Computed values

compound  space group  method  result
Bi1 Cu1 O1 Te1  P4/nmm, No. 129  PET-OMAD-S (machine-learned potential)  unit-cell volume 152.4 Å³; number of formula units Z 2
wurtzite cadmium selenide  -  PET-OMAD-S+D3(BJ) (machine-learned potential)  unit-cell volume (4 atoms) 109.0 Å³
Ni3 Te4  C2/m, No. 12  PET-OMat-S (machine-learned potential)  unit-cell volume 286.0 Å³; number of atoms in the cell 14; volume per atom 20.43 Å³
Ca1 Ni1 Si3  Cmmm, No. 65  TM  unit-cell volume (Z = 4) 325.9 Å³; volume per atom 16.30 Å³
indium selenide bromide (InSeBr)  C2/m, No. 12  r2SCAN+rVV10  unit-cell volume 370.6 Å³; number of formula units Z 4
rubidium hexaiodoplatinate (Rb2PtI6)  Fm-3m, No. 225  vdW-DF-cx  unit-cell volume 1384 Å³; number of formula units Z 4
Cd2 Mg1 O4 Sn1  P4mm, No. 99  DFT-PBE  unit-cell volume (Z = 1) 122.6 Å³
In3Ga2P3As2  Imm2  PBEsol+D3(BJ)  unit-cell volume (20 atoms) 481.5 Å³
Nb2CN  P3m1  PET-OMat-S (machine-learned potential)  unit-cell volume 133.6 Å³; number of atoms in the cell 12
Ba1 Bi1 In1  P63/mmc, No. 194  WC  unit-cell volume (Z = 2) 220.0 Å³
B4 Co4 Tm1  P42/nmc, No. 137  DFT (r2SCAN)  unit-cell volume (18 atoms) 169.9 Å³
Bi4 Cd1 Mg5  P3m1, No. 156  DFT (r2SCAN)  unit-cell volume (10 atoms) 280.5 Å³